1. Br3IMg2 (P-3m1): r2SCAN+rVV10 energy above the ground-state hull 10 meV atom⁻¹, cohesive energy E_c 3.17 eV per atom, D_calc 3.99 g/cc, formation enthalpy with spin-orbit coupling -1.570 eV per atom